First-principles data

Task: estimate the r²SCAN result for Ag with Al in solid solution (600 K).
Answer: free energy of segregation to grain boundaries -0.141 eV, segregation energy at the deepest site -0.236 eV and volume added per dissolved atom -2.46 Å³

Task: estimate the r²SCAN result for Pd3Cu2In in Cmmm, No. 65.
Answer: unscreened plasma energy of free electrons 5.94 eV, least unscreened plasma energy over polarisations 5.13 eV, plasmonic quality −ε1/ε2 at 633 nm 0.41, sunlight absorbed by an opaque piece 34 %, daylight through a 10 nm film 28 % and width of hyperbolic range 0.00 eV

Task: estimate the r²SCAN+rVV10 result for Ra2PI in R-3m, No. 166.
Answer: mean Bader basin volume (Ra) 35.4 Å³, mean Bader basin volume (P) 46.1 Å³ and mean Bader basin volume (I) 57.4 Å³

Task: estimate the PET-MAD-S 1.6 (machine-learned potential) result for WC-type MoP.
Answer: lowest optical phonon at the zone centre (negative if imaginary) 341.8 cm⁻¹

Q: What does r²SCAN give for Ba5Rh2Au2 in Cmce, No. 64?
A: The theoretical band gap is 0.00 eV.

Task: estimate the r²SCAN result for MnSe in P63mc (at 300 K).
Answer: lattice thermal conductivity within one 100 nm grain (a) 4.6 W/(m K), lattice thermal conductivity within one 100 nm grain (b) 4.6 W/(m K) and lattice thermal conductivity within one 100 nm grain (c) 5.0 W/(m K)

Q: What does r²SCAN give for ZrCoB4 in Pbam, No. 55?
A: The mean Bader charge (Zr) is 1.87 e, the mean Bader charge (Co) is 0.26 e and the mean Bader charge (B) is -0.53 e.

Q: What does r²SCAN+rVV10 give for a bcc Na(111)/hexagonal Ti(10-11) junction, fit 4?
A: The work of separation is 1.37 J/m², the shortest distance across is 2.96 Å and the contact potential is -1.36 eV.

Task: estimate the HSE06, as a correction to r²SCAN+rVV10 result for a (001)-oriented surface of In(NO3)(OH)F in C2/m, No. 12 (remark: the crystal distorts in a learned potential).
Answer: surface ionisation energy by HSE06 8.89 eV and surface electron affinity by HSE06 at the most stable face 3.71 eV

Q: What does HSE06 give for AgCdAlTe3 in Cm, No. 8?
A: The lattice thermal conductivity along a at 300 K by the Boltzmann equation in HSE06 is 2.18 W/(m K), the lattice thermal conductivity along b at 300 K by the Boltzmann equation in HSE06 is 2.61 W/(m K), the lattice thermal conductivity along c at 300 K by the Boltzmann equation in HSE06 is 2.21 W/(m K), the free path beyond which half of the heat is carried at 300 K by the Boltzmann equation in HSE06 is 116.4 nm, the mean lattice thermal conductivity with one isotope of each element at 300 K by the Boltzmann equation in HSE06 is 2.33 W/(m K) and the share of the heat-carrying phonons' scattering that is by four-phonon collisions at 300 K by the Boltzmann equation in HSE06 is 23.1 %.

Q: What does BEEF-vdW give for BaSbO3 in R-3, No. 148?
A: The lowest optical phonon at the zone centre (negative if imaginary) is 18.78 cm⁻¹.

Q: What does r²SCAN+U give for Cs3Na2UCl9 in P-3m1, No. 164?
A: The electrons per atom (filled shells, Cs 5p) is 6.0, the band centre from the valence band top (filled shells, Cs 5p) is -6.68 eV, the electrons per atom (filled shells, U 6d) is 2.2, the electrons per atom (filled shells, U 5f) is 2.8, the band centre from the valence band top (filled shells, U 5f) is -0.83 eV and the electrons per atom (filled shells, Cl 3p) is 5.6.

Task: estimate the r²SCAN result for MgZn3Te4 in I-42m (remark: signs depend on the cell's orientation).
Answer: second-harmonic coefficient (d14) -37.8 pm/V

Task: estimate the PBEsol result for Hg5SSe4 in R3m, No. 160.
Answer: volume 28.1 Å³ per atom

Q: What does r²SCAN+rVV10 give for Bi2PdF8 in C2/m, No. 12?
A: The gap slope with pressure is -19.2 meV/GPa, the theoretical gap slope with log volume is 1.09 eV, the log moment slope with log volume is 0.03 and the hydrostatic bulk modulus is 56.9 GPa.

Q: What does r²SCAN give for LaNi4Ir in Cmmm, No. 65?
A: The resistivity times mean free path along worst axis is 16.1 ×10⁻¹⁶ Ω m² and the spin polarisation of current is 2 %.